{"formula": "Pb2NiWO6", "sg": "Fm-3m", "xc": "r²SCAN+U", "volume of the conventional unit cell [Å³]": 503.2, "number of formula units Z": 4}
{"formula": "Ba₂IrGa", "sg": "Pmmn", "xc": "r²SCAN", "volume of the conventional unit cell [Å³]": 256.3, "number of formula units Z": 2}
{"formula": "CaCuO₂", "sg": "Cmcm", "xc": "r²SCAN+U", "volume of the conventional unit cell [Å³]": 199.8, "number of atoms in the cell": 16}
{"formula": "Zn₄In", "sg": "Cmcm", "xc": "r²SCAN", "volume of the conventional unit cell [Å³]": 336.6, "number of atoms in the cell": 20}
{"formula": "Ba₄Cu₂O₄IClBr₂", "sg": "Amm2", "xc": "MACE-MPA-0 (machine-learned potential)", "volume of the conventional unit cell [Å³]": 686.8, "number of formula units Z": 2}
{"formula": "Mg₂HgZn₂Se₅", "sg": "I-4m2", "xc": "GGA-PBEsol", "volume of the conventional unit cell [Å³]": 502.5, "number of formula units Z": 2}
{"formula": "ZrP₂S₆", "sg": "P4₂/m", "xc": "GGA-PBE", "volume of the conventional unit cell (Z = 2) [Å³]": 455.2}
{"formula": "hexagonal zinc sulfide", "xc": "GGA-PBEsol", "volume of the conventional unit cell [Å³]": 76.68, "number of formula units Z": 2}
{"formula": "Li₂NbAsO₆", "sg": "R-3", "xc": "r²SCAN+D3(BJ)-ATM", "volume of the conventional unit cell (hexagonal axes, Z = 3) [Å³]": 284.4}
{"formula": "In2Al2As3Sb", "sg": "R3m", "xc": "rev-vdW-DF2", "volume of the conventional unit cell (hexagonal axes) [Å³]": 661.9, "number of formula units Z": 3, "volume per atom [Å³]": 27.58}
{"formula": "FeNi₂Au", "sg": "R-3m", "xc": "r²SCAN", "volume of the conventional unit cell (hexagonal axes, 12 atoms) [Å³]": 156.4}
{"formula": "HfSiGe₂", "sg": "P-4m2", "xc": "rVV10", "volume of the conventional unit cell [Å³]": 103.3, "number of formula units Z": 1}
{"formula": "CdNiHf₂O₇", "sg": "Cmcm", "xc": "r²SCAN", "volume of the conventional unit cell (Z = 4) [Å³]": 480.9}
{"formula": "platinum digermanide (PtGe₂)", "sg": "Fm-3m", "xc": "optB88-vdW", "volume of the conventional unit cell (12 atoms) [Å³]": 232.6, "volume per atom [Å³]": 19.38}
{"formula": "Sc5As4Se", "sg": "I4/m", "xc": "r²SCAN", "volume of the conventional unit cell (20 atoms) [Å³]": 409.3}
{"formula": "BiPd", "sg": "Cmc21", "xc": "GGA-PBEsol", "volume of the conventional unit cell (32 atoms) [Å³]": 668.0}